First-principles data

At the r²SCAN+U level, TmFeO3 (Pnma) shows a Fe-site V$_{zz}$ of -1.55 ×10²¹ V/m² and a η of the EFG at Fe of 0.80.
At the DFT-r2SCAN level, AgSnBi (F$\bar{4}$3m) shows a unit cell dimension a of 6.904 Å, a density of 8.792 g/cm³ and a mean nearest-neighbor separation of 2.989 Å.
At the DFT-r2SCAN level, CrMnNi$_2$ (I$\bar{4}$m2) shows a L* value of 81, a colour parameter a* of 1, a CIELAB b* of -3 and a CIELAB chroma C* of 3.
According to r²SCAN+rVV10, SnS$_6$ (P$\bar{1}$) has a density of 2.71 g/cm³, a decomposition energy (negative if stable) of 27 meV atom⁻¹ and a cohesive energy E$_c$ of 3.33 eV/atom.
According to DFT-r2SCAN, Pt$_3$In$_2$Si (Cmcm) has a reflectance at 450 nm of 51 %, a reflectance at 550 nm of 56 %, a reflectance at 633 nm of 55 % and a reflectance at 650 nm of 55 %.
According to DFT-r2SCAN, V$_5$S$_4$ (I4/m) has an interband contribution to ε$_2$ at 0.5 eV of 27, an interband contribution to ε$_2$ at 0.75 eV of 29, an interband contribution to ε$_2$ at 1 eV of 24, an interband contribution to ε$_2$ at 1.25 eV of 27, an interband contribution to ε$_2$ at 1.5 eV of 25 and an interband contribution to ε$_2$ at 2 eV of 18.
At the the study of a defect in HSE06 (with r²SCAN's lattice and size correction) level, Ta incorporated on the Sn sublattice in Zn$_2$SnSiAs$_4$ (I$\bar{4}$) shows a donor level below the CBM (HSE06) of 0.97 eV, a defect acceptor ionization energy E$_A$ − E$_V$ calculated with HSE06 of 1.31 eV and a HSE06-calculated depth ΔE of the deepest defect level from the closer of E$_c$ and E$_v$ of 0.45 eV.
According to DFT-HSE06, C$_{10}$H$_6$N$_2$O$_2$ (P$\bar{1}$) has a calculated energy gap of 2.64 eV.
According to DFT-PBEsol, Nb$_2$Se$_5$ (C2/c) (remark: without LO-TO splitting) has a top zone-centre optical mode of 270 cm⁻¹.
At the DFT-r2SCAN level, Bi$_5$Rh$_2$O$_{12}$ (C2/m) shows a cell volume per atom of 14.1 A^3/atom.
According to DFT-r2SCAN, Zn(N3)2 (C2) has a cell volume per atom of 14.1 A^3/atom.
According to DFT-r2SCAN, the (001) surface of TaV2W2Si10 (I4/mmm) has a γ$_{surf}$ of 2.21 J/m2.
At the r²SCAN with HSE06 band edges level, an Al-on-Ge antisite in Al$_2$GeO$_4$F$_2$ (Pnma) (remark: further charges may be stable) shows a number of unpaired electrons in the 0 charge state of 1 and a number of unpaired electrons in the -1 charge state of 0.00.
At the r²SCAN+rVV10 level, InAlTe$_2$ (I4/mcm) shows a total DOS at the Fermi energy calculated with SOC of 0.006 per eV per atom.
At the DFT-r2SCAN level, AgCu$_2$TiS$_4$ (I$\bar{4}$2m) shows a ΔE$_f$ of -0.68 eV/atom.
At the r²SCAN+rVV10 level, Sb$_2$XeF$_{16}$ (P$\bar{1}$) shows a Xe-site V$_{zz}$ of -59.9 ×10²¹ V/m², a η of the EFG at Xe of 0.02, an absolute value of the nuclear quadrupole coupling constant of xenon of 165 MHz and a highest NQR transition frequency for Xe of 82.6 MHz.